According to DFT (r2SCAN), TlCeP₂S₆ [P2₁/c] has a 3p orbital population per P atom (occupied states) of 2.9, a 3p orbital population per S atom (occupied states) of 4.5 and a centre of gravity of the occupied S 3p states with respect to the top of the valence band of -3.03 eV. According to r2SCAN+U, BaCu(CO₃)F₂ [P6₃/m] has a 5p orbital population per Ba atom (occupied states) of 6.0, a centre of gravity of the occupied Ba 5p states with respect to the top of the valence band of -10.61 eV, a 3d orbital population per Cu atom (occupied states) of 9.1, a centre of gravity of the occupied Cu 3d states with respect to the top of the valence band of -3.43 eV, a 2p orbital population per C atom (occupied states) of 1.4 and a centre of gravity of the occupied C 2p states with respect to the top of the valence band of -6.32 eV. At the DFT (r2SCAN) level, Li₄MnU₃Se₈ [R3̄m] shows a 3d orbital population per Mn atom (occupied states) of 5.3, a centroid of the occupied Mn 3d PDOS (E_F = 0) of -3.95 eV, a 6d orbital population per U atom (occupied states) of 2.2, a 5f orbital population per U atom (occupied states) of 3.0, a centroid of the occupied U 5f PDOS (E_F = 0) of -0.83 eV and a 4p orbital population per Se atom (occupied states) of 4.7. According to DFT (r2SCAN), GdMgIn [P6̄2m] has a 5p orbital population per In atom (occupied states) of 3.1 and a centroid of the occupied In 5p PDOS (E_F = 0) of -1.88 eV. According to DFT (r2SCAN), Cs₂TlRhF₆ [Fm3̄m] has a 5p orbital population per Cs atom (occupied states) of 5.9, a centre of gravity of the occupied Cs 5p states with respect to the top of the valence band of -7.34 eV, a 6s orbital population per Tl atom (occupied states) of 1.8, a centre of gravity of the occupied Tl 6s states with respect to the top of the valence band of -3.08 eV, a 6p orbital population per Tl atom (occupied states) of 0.4 and a centre of gravity of the occupied Tl 6p states with respect to the top of the valence band of -5.53 eV. According to r2SCAN+rVV10, UTe₂Cl₂ [C2/m] has a 6d orbital population per U atom (occupied states) of 2.2, a 5f orbital population per U atom (occupied states) of 2.9, a centre of gravity of the occupied U 5f states with respect to the top of the valence band of -0.67 eV, a 5s orbital population per Te atom (occupied states) of 1.8, a centre of gravity of the occupied Te 5s states with respect to the top of the valence band of -10.82 eV and a 5p orbital population per Te atom (occupied states) of 4.1. At the DFT (r2SCAN) level, NiPd₄Se₈ [R3̄m] shows a 3d orbital population per Ni atom (occupied states) of 8.6, a centroid of the occupied Ni 3d PDOS (E_F = 0) of -2.04 eV, a 4d orbital population per Pd atom (occupied states) of 8.7, a centroid of the occupied Pd 4d PDOS (E_F = 0) of -3.77 eV, a 4p orbital population per Se atom (occupied states) of 4.4 and a centroid of the occupied Se 4p PDOS (E_F = 0) of -3.30 eV. According to r2SCAN+rVV10, C₁₄H₂₀O₃ [P1̄] has a 2p orbital population per C atom (occupied states) of 2.8, a centre of gravity of the occupied C 2p states with respect to the top of the valence band of -4.46 eV, a 1s orbital population per H atom (occupied states) of 0.7, a centre of gravity of the occupied H 1s states with respect to the top of the valence band of -4.75 eV, a 2p orbital population per O atom (occupied states) of 4.5 and a centre of gravity of the occupied O 2p states with respect to the top of the valence band of -3.60 eV. At the r2SCAN+rVV10 level, Cs₃ScU₂Te₆ [C2/m] shows a 5p orbital population per Cs atom (occupied states) of 6.0, a centre of gravity of the occupied Cs 5p states with respect to the top of the valence band of -9.89 eV, a 3d orbital population per Sc atom (occupied states) of 1.6, a centre of gravity of the occupied Sc 3d states with respect to the top of the valence band of -2.82 eV, a 6d orbital population per U atom (occupied states) of 2.0 and a 5f orbital population per U atom (occupied states) of 3.2. According to DFT (r2SCAN), V6GaAl2 [P-1] has a 3p orbital population per Al atom (occupied states) of 2.5 and a centroid of the occupied Al 3p PDOS (E_F = 0) of -3.28 eV. At the r2SCAN+rVV10 level, K2NaCdCl5 [Cmc21] shows a 3p orbital population per K atom (occupied states) of 6.0, a centre of gravity of the occupied K 3p states with respect to the top of the valence band of -11.08 eV, a 4d orbital population per Cd atom (occupied states) of 10, a centre of gravity of the occupied Cd 4d states with respect to the top of the valence band of -6.44 eV, a 3p orbital population per Cl atom (occupied states) of 5.7 and a centre of gravity of the occupied Cl 3p states with respect to the top of the valence band of -0.99 eV. At the DFT (r2SCAN) level, KEr2CuSe4 [Cmcm] shows a 3p orbital population per K atom (occupied states) of 6.0, a centre of gravity of the occupied K 3p states with respect to the top of the valence band of -13.84 eV, a 5d orbital population per Er atom (occupied states) of 1.9, a 3d orbital population per Cu atom (occupied states) of 9.8, a centre of gravity of the occupied Cu 3d states with respect to the top of the valence band of -1.91 eV and a 4p orbital population per Se atom (occupied states) of 4.8. According to DFT (r2SCAN), CaTiO₃ [P4mm] has a 3d orbital population per Ti atom (occupied states) of 2.0, a centre of gravity of the occupied Ti 3d states with respect to the top of the valence band of -3.37 eV, a 2p orbital population per O atom (occupied states) of 5.1 and a centre of gravity of the occupied O 2p states with respect to the top of the valence band of -2.36 eV. According to DFT (r2SCAN), TlC3ON3 [C2/c] has a 6s orbital population per Tl atom (occupied states) of 1.9, a centre of gravity of the occupied Tl 6s states with respect to the top of the valence band of -3.50 eV, a 6p orbital population per Tl atom (occupied states) of 0.5, a centre of gravity of the occupied Tl 6p states with respect to the top of the valence band of -3.97 eV, a 2p orbital population per C atom (occupied states) of 2.2 and a centre of gravity of the occupied C 2p states with respect to the top of the valence band of -5.78 eV. According to DFT (r2SCAN), KNaMnH9 [Pnma] has a 3p orbital population per K atom (occupied states) of 6.0, a centre of gravity of the occupied K 3p states with respect to the top of the valence band of -12.05 eV, a 3d orbital population per Mn atom (occupied states) of 6.3, a centre of gravity of the occupied Mn 3d states with respect to the top of the valence band of -1.00 eV, a 1s orbital population per H atom (occupied states) of 1.2 and a centre of gravity of the occupied H 1s states with respect to the top of the valence band of -2.06 eV. At the DFT (r2SCAN) level, Ni₅Zn₂GaB₂ [P4/mbm] shows a 4p orbital population per Ga atom (occupied states) of 2.8, a centroid of the occupied Ga 4p PDOS (E_F = 0) of -4.29 eV, a 2p orbital population per B atom (occupied states) of 2.9 and a centroid of the occupied B 2p PDOS (E_F = 0) of -5.07 eV. At the DFT (r2SCAN) level, Pt₃Ga₂ [P6₃/mmc] shows a 5d orbital population per Pt atom (occupied states) of 9.0, a centroid of the occupied Pt 5d PDOS (E_F = 0) of -3.47 eV, a 4s orbital population per Ga atom (occupied states) of 1.2, a centroid of the occupied Ga 4s PDOS (E_F = 0) of -6.66 eV, a 4p orbital population per Ga atom (occupied states) of 2.0 and a centroid of the occupied Ga 4p PDOS (E_F = 0) of -4.25 eV. At the DFT (r2SCAN) level, La5RhZn4 [P4/mmm] shows a 3d orbital population per Zn atom (occupied states) of 9.9 and a centroid of the occupied Zn 3d PDOS (E_F = 0) of -7.18 eV. At the DFT (r2SCAN) level, AgAu4ZnAl2 [R-3m] shows a 4d orbital population per Ag atom (occupied states) of 9.8, a centroid of the occupied Ag 4d PDOS (E_F = 0) of -5.18 eV, a 5d orbital population per Au atom (occupied states) of 9.7, a centroid of the occupied Au 5d PDOS (E_F = 0) of -5.46 eV, a 3d orbital population per Zn atom (occupied states) of 10 and a centroid of the occupied Zn 3d PDOS (E_F = 0) of -8.15 eV. At the DFT (r2SCAN) level, CrAl₅ [P6₃22] shows a 3d orbital population per Cr atom (occupied states) of 5.3, a centroid of the occupied Cr 3d PDOS (E_F = 0) of -1.88 eV, a 3p orbital population per Al atom (occupied states) of 2.1 and a centroid of the occupied Al 3p PDOS (E_F = 0) of -4.44 eV. According to r2SCAN+rVV10, AgBi₂S₄ [Fd3̄m] has a 4d orbital population per Ag atom (occupied states) of 9.7, a centroid of the occupied Ag 4d PDOS (E_F = 0) of -3.43 eV, a 6s orbital population per Bi atom (occupied states) of 1.9, a centroid of the occupied Bi 6s PDOS (E_F = 0) of -10.06 eV, a 6p orbital population per Bi atom (occupied states) of 2.2 and a 3p orbital population per S atom (occupied states) of 4.7. At the DFT (r2SCAN) level, NbV₅Sb₂ [P4̄m2] shows a 4d orbital population per Nb atom (occupied states) of 4.6, a centroid of the occupied Nb 4d PDOS (E_F = 0) of -2.19 eV, a 3d orbital population per V atom (occupied states) of 4.1, a centroid of the occupied V 3d PDOS (E_F = 0) of -1.43 eV, a 5s orbital population per Sb atom (occupied states) of 1.4 and a centroid of the occupied Sb 5s PDOS (E_F = 0) of -10.84 eV. According to r2SCAN+rVV10, ordered SrSe₀.₅S₀.₅ [R3m] has a 4p orbital population per Se atom (occupied states) of 5.5, a centre of gravity of the occupied Se 4p states with respect to the top of the valence band of -0.97 eV, a 3p orbital population per S atom (occupied states) of 5.5 and a centre of gravity of the occupied S 3p states with respect to the top of the valence band of -1.57 eV. At the DFT (r2SCAN) level, Sc₂HfZnN [P4/mmm] shows a 3d orbital population per Sc atom (occupied states) of 1.9, a centroid of the occupied Sc 3d PDOS (E_F = 0) of -2.02 eV, a 5d orbital population per Hf atom (occupied states) of 3.1, a centroid of the occupied Hf 5d PDOS (E_F = 0) of -2.17 eV, a 3d orbital population per Zn atom (occupied states) of 9.9 and a centroid of the occupied Zn 3d PDOS (E_F = 0) of -6.87 eV. According to r2SCAN+rVV10, K₃USb₃Se₈ [R3̄m] has a 3p orbital population per K atom (occupied states) of 6.0, a centre of gravity of the occupied K 3p states with respect to the top of the valence band of -14.20 eV, a 6d orbital population per U atom (occupied states) of 2.4, a 5f orbital population per U atom (occupied states) of 2.9, a centre of gravity of the occupied U 5f states with respect to the top of the valence band of -0.57 eV and a 5s orbital population per Sb atom (occupied states) of 2.0. At the r2SCAN+U level, CrCmTeO₆ [P3̄1c] shows a 3d orbital population per Cr atom (occupied states) of 4.1, a centre of gravity of the occupied Cr 3d states with respect to the top of the valence band of -1.89 eV, a Cm 6d orbital occupancy per atom of 1.0, a mean energy of filled Cm 6d states referenced to the top of the valence band of -3.80 eV, a Cm 5f orbital occupancy per atom of 7.1 and a mean energy of filled Cm 5f states referenced to the top of the valence band of -1.07 eV. At the DFT (r2SCAN) level, NdIr₂Ge₂ [P4/nmm] shows a 5d orbital population per Nd atom (occupied states) of 2.2, a centroid of the occupied Nd 5d PDOS (E_F = 0) of -2.76 eV, a 5d orbital population per Ir atom (occupied states) of 8.1, a centroid of the occupied Ir 5d PDOS (E_F = 0) of -3.04 eV, a 4s orbital population per Ge atom (occupied states) of 1.4 and a centroid of the occupied Ge 4s PDOS (E_F = 0) of -9.52 eV. According to DFT (r2SCAN), Sr₃Ir₄Al₄ [I4̄3m] has a 5d orbital population per Ir atom (occupied states) of 8.3, a centroid of the occupied Ir 5d PDOS (E_F = 0) of -2.55 eV, a 3p orbital population per Al atom (occupied states) of 2.3 and a centroid of the occupied Al 3p PDOS (E_F = 0) of -2.55 eV. According to DFT (r2SCAN), Mg₃In₃Sn₂ [Pmmm] has a 5s orbital population per In atom (occupied states) of 1.4, a centroid of the occupied In 5s PDOS (E_F = 0) of -5.06 eV, a 5p orbital population per In atom (occupied states) of 2.3, a centroid of the occupied In 5p PDOS (E_F = 0) of -3.53 eV, a 5s orbital population per Sn atom (occupied states) of 1.6 and a centroid of the occupied Sn 5s PDOS (E_F = 0) of -6.99 eV. According to DFT (r2SCAN), LaCuSi [P6̄m2] has a 5d orbital population per La atom (occupied states) of 2.1, a centroid of the occupied La 5d PDOS (E_F = 0) of -2.40 eV, a 4f orbital population per La atom (occupied states) of 0.2, a centroid of the occupied La 4f PDOS (E_F = 0) of -1.68 eV, a 3d orbital population per Cu atom (occupied states) of 9.7 and a centroid of the occupied Cu 3d PDOS (E_F = 0) of -3.41 eV. At the DFT (r2SCAN) level, MgB₂O₄ [C2/c] shows a 2p orbital population per B atom (occupied states) of 1.0, a centre of gravity of the occupied B 2p states with respect to the top of the valence band of -5.44 eV, a 2p orbital population per O atom (occupied states) of 5.0 and a centre of gravity of the occupied O 2p states with respect to the top of the valence band of -3.32 eV. At the r2SCAN+rVV10 level, LaAgBr₄ [C2/m] shows a 4d orbital population per Ag atom (occupied states) of 9.9, a centre of gravity of the occupied Ag 4d states with respect to the top of the valence band of -2.21 eV, a 5d orbital population per La atom (occupied states) of 1.6, a 4f orbital population per La atom (occupied states) of 0.2, a centre of gravity of the occupied La 4f states with respect to the top of the valence band of -1.85 eV and a 4p orbital population per Br atom (occupied states) of 5.4.